Within r²SCAN, BaMn2O4 (space group I41/a) is found to have a stabilization energy of the best altermagnetic state over the best non-altermagnetic state of -3.7 meV per magnetic atom.
Mn on Ga's site in Sr3Ga3SbSi2O14 (space group P321) was studied in HSE06, where its (2+/+) defect level above the top of the valence band equals 0.15 eV, its (2+/+) defect level below the bottom of the conduction band equals 5.36 eV, its (+/0) defect level above the top of the valence band equals 1.95 eV, its (+/0) defect level below the bottom of the conduction band equals 3.57 eV, its (0/-) defect level above the top of the valence band equals 3.56 eV and its (0/-) defect level below the bottom of the conduction band equals 1.95 eV.
Within r2SCAN+U, MgGaVO4 (space group P4122, no. 91) is found to have a maximum magnetic moment on an individual atom of 1.51 μ_B, a saturation magnetization of 0.00 T and an energy of the lowest non-ferromagnetic order relative to the ferromagnetic state of -53 meV per magnetic atom.
Within r²SCAN, Gd5Ru2O12 (space group C2/m, no. 12) is found to have a heat capacity per unit mass at 300 K of 0.323 J g⁻¹ K⁻¹.
Ti2PdFeZn2In2 (space group P-4m2, no. 115) was studied in LDA, where its density of states within about 0.2 eV of the Fermi energy equals 0.422 states/eV per atom, its degree of spin polarisation around EF equals -34.87 % and its maximum spin magnetic moment on a single atom equals 1.417 μ_B.
Negative charge carriers (e⁻) in ordered Sr0.5Ca0.5O (space group I41/amd, no. 141) was studied in HSE06 + SOC, where its thermopower S with 1e+18 carriers/cm³ at 300 K equals -466 μV K⁻¹, its thermopower S with 1e+19 carriers/cm³ at 300 K equals -278 μV K⁻¹, its thermopower S with 1e+20 carriers/cm³ at 300 K equals -136 μV K⁻¹ and its thermopower S with 1e+21 carriers/cm³ at 300 K equals -40 μV K⁻¹.
CSi7 (space group P-4m2, no. 115) was studied in MACE-MPA-0 (machine-learned potential), where its average volume per atom equals 17 Å³ per atom.
Within r2SCAN+rVV10 with HSE06 band edges, V on Zn's site in Ba2ZnSb2 (space group Ibam) is found to have a (+/0) defect level above the top of the valence band of 0.49 eV and a (+/0) defect level below the bottom of the conduction band of 0.31 eV.
Ca2BeN2 (space group I4/mmm) was studied in r²SCAN, where its bulk modulus B equals 93 GPa.
In2BiSe (space group P4/mmm, no. 123) was studied in HSE06, where its lowest optical phonon frequency at Γ (imaginary shown as negative) equals -49.06 cm^-1.
Within r2SCAN+rVV10, the tetragonal Co2B(101)/cubic Ca3SnO(110) interface (remark: this method failed a lab check: work of separation) is found to have a work of separation of 1.84 J/m².
KSrB5O9 (space group P21/c, no. 14) was studied in r²SCAN, where its b-axis electron effective mass equals 0.52 m_0, its electron effective mass at 3° from [101] equals 0.67 m_0 and its me* at 26° from a equals 0.74 m_0.